Simulation summary

Compound; Symmetry; Case; Method; Result
PtPd intermetallic; P-6m2; -; DFT-HSE06; "density of states within about 0.2 eV of the Fermi level 1.254 states/eV per atom; mean Fermi velocity 3.903 10⁵ m/s"
dysprosium nickel silicide (DyNi2Si2); I4/mmm; -; DFT-r2SCAN; bulk modulus 148 GPa
InCr2W2O3F9; R32; -; r²SCAN+U with spin-orbit coupling; "canting angle 5.12 °; weak moment per magnetic atom 0.288 μB"
Li4Mn(BO3)2; Pnnm; -; r²SCAN+U shifted to the HSE06 gap; "refractive index at 589 nm (along a) 1.69; refractive index at 589 nm (along b) 1.67; refractive index at 589 nm (along c) 1.62"
Na3PS3; R3m; -; DFT-PBEsol; formation energy -0.85 eV per atom
BaMg5Bi4 intermetallic; P-3m1; Ba antisite on the Mg site (Ba_Mg), site 1b at 0 0 0.5, in the growth that favours it most; r²SCAN+rVV10 with HSE06 band edges; formation energy with Fermi level in mid gap 0.81 eV
fergusonite LuNbO4; C2/c; -; DFT-r2SCAN; volume 11.9 Å³ per atom
V6IrAl intermetallic; Pm-3; -; DFT-PBEsol; formation energy -0.35 eV per atom
calcium aluminum phosphide (Ca3Al2P4); C2/c; -; DFT-r2SCAN; distance to the next valence band 0.37 eV
In3AlAs4; Cm; P1 order with 46% unlike pairs; DFT (LDA); volume 26.4 Å³ per atom
ScNbO4; Cmmm; -; r²SCAN shifted to the HSE06 gap; "refractive index at 589 nm (along a) 2.39; refractive index at 589 nm (along b) 2.08; refractive index at 589 nm (along c) 2.35"
gallium tungsten molybdenum oxide (GaWMoO6); Pc; -; r²SCAN+U; "field gradient Vzz (Mo) -10.2 ×10²¹ V/m²; field gradient's asymmetry (Mo) 0.86; quadrupole coupling size (Mo) 5.45 MHz; highest NQR line (Mo) 1.47 MHz"
spinel zinc thiochromite; -; -; rVV10; formation energy -0.81 eV per atom
La3Tl intermetallic; Pm-3m; -; DFT-r2SCAN; "nearest neighbours (La–La) 3.59 Å; nearest neighbours (La–Tl) 3.59 Å"
SbSeCl; C2/m; +3% biaxial strain in the (100) plane, other dimensions held; HSE06+D3; theoretical smallest direct gap 1.995 eV
Mg4Se3S; P6_3/mmc; -; DFT-HSE06; "complexity factor of the electrons in HSE06 1.4; electron mass in HSE06, in the lightest direction 0.31 mₑ; electron mass in HSE06, in the heaviest direction 0.42 mₑ; least vertical distance from the electrons' band to the next, near its edge, in HSE06 0.02 eV; assured complexity factor of the electrons in HSE06 1.4; assured density-of-states mass of the electrons in HSE06 0.42 mₑ"